| Crystal | Symmetry | Functional | Remark | Result |
|---|---|---|---|---|
| Cd3Al2GaBi3Te3 | Cm | TM | - | unit-cell volume 789.0 Å³; number of formula units Z 2 |
| Sn2AsTe | R-3m | SevenNet-0 (machine-learned potential) | - | unit-cell volume (hexagonal axes, 12 atoms) 340.1 Å³ |
| Mn4CoGa | C2/m | DFT (PBEsol) | doubtful | unit-cell volume 134.9 Å³; number of formula units Z 2 |
| Ge$_{3}$S$_{4}$Te$_{2}$ | No. 156 | r2SCAN+rVV10 | - | unit-cell volume 200.3 Å³; number of formula units Z 1; volume per atom 22.25 Å³ |
| Cu$_{3}$TaSe$_{3}$S | No. 160 | DFT (PBEsol) | - | unit-cell volume (hexagonal axes) 515.5 Å³; number of formula units Z 3 |
| Tm$_{3}$Pd$_{4}$Ge$_{4}$ | No. 71 | DFT (r2SCAN) | - | unit-cell volume (22 atoms) 398.6 Å³ |
| Hf$_{2}$VAuN | No. 123 | DFT (r2SCAN) | - | unit-cell volume (5 atoms) 77.90 Å³ |
| Sc$_{8}$AsP$_{3}$Se$_{4}$ | No. 166 | hybrid DFT (HSE06) | - | unit-cell volume (hexagonal axes, 48 atoms) 943.1 Å³ |
| CaMgLi | No. 107 | hybrid DFT (HSE06) | - | unit-cell volume 167.5 Å³; number of atoms in the cell 6; volume per atom 27.92 Å³ |
| NbSn2PtS8 | P2/m | r2SCAN+D3(BJ) | - | unit-cell volume 260.1 Å³; number of atoms in the cell 12 |
| CuAl$_{5}$ | No. 10 | EAM (force field) | - | unit-cell volume (Z = 1) 87.17 Å³ |
| Ta$_{3}$Ir$_{2}$ | No. 123 | DFT (r2SCAN) | - | unit-cell volume 164.5 Å³; number of atoms in the cell 10 |
| Mg$_{3}$WN$_{4}$ | No. 31 | DFT (r2SCAN) | - | unit-cell volume 205.0 Å³; number of atoms in the cell 16 |
| ZrVI$_{6}$ | No. 162 | HSE06+D3(BJ) | not the ground state | unit-cell volume (Z = 1) 279.7 Å³ |
| Pd$_{3}$Cu | No. 194 | r2SCAN+SOC | - | unit-cell volume 113.3 Å³; number of formula units Z 2; volume per atom 14.17 Å³ |
| Fe$_{2}$O(NO$_{3}$)$_{4}$ | No. 5 | r2SCAN+U+rVV10 | - | unit-cell volume (Z = 2) 495.1 Å³ |
| rock-salt PbSe | Fm-3m | PET-OMAD-S (machine-learned potential) | - | unit-cell volume (8 atoms) 227.5 Å³; volume per atom 28.44 Å³ |
| ZnGeP$_{2}$O$_{7}$ | No. 143 | DFT (r2SCAN) | - | unit-cell volume (Z = 1) 177.2 Å³; volume per atom 16.11 Å³ |
| Li4AgAu3Se4 | C2/m | DFT (r2SCAN) | doubtful: it relaxed to a cell whose proportions differ from the given one's by over 8% | unit-cell volume (24 atoms) 524.7 Å³; volume per atom 21.86 Å³ |
| WTa$_{2}$S$_{2}$Se$_{4}$ | No. 156 | r2SCAN+D3(BJ) | - | unit-cell volume 191.5 Å³; number of formula units Z 1 |
| layered Li$_{2}$MnO$_{3}$ | - | DFT (r2SCAN) | - | unit-cell volume 196.3 Å³; number of atoms in the cell 24 |
| W$_{3}$ReB$_{4}$ | No. 25 | DFT (r2SCAN) | - | unit-cell volume (8 atoms) 82.08 Å³; volume per atom 10.26 Å³ |
| Hf$_{2}$Ta$_{3}$CN$_{4}$ | No. 8 | DFT (PBEsol) | - | unit-cell volume 219.2 Å³; number of formula units Z 2; volume per atom 10.96 Å³ |
| InGaSe3 | Cc | DFT (PBEsol) | - | unit-cell volume (Z = 4) 529.1 Å³ |